At the PBEsol level, cubic RhIrLa$_2$ [Fm$\bar{3}$m, No. 225] shows a direction-averaged Drude plasma frequency of 3.183 eV, a ρ$_{0λ}$ averaged over transport directions of 24.36 10⁻¹⁶ Ω m², a ν (Hill average) of 0.435, a speed of sound (longitudinal, polycrystalline) of 3.418 km/s, a transverse wave speed c$_T$ in a polycrystalline solid of 1.161 km/s and a θ$_D$ from elastic constants of 140.1 K.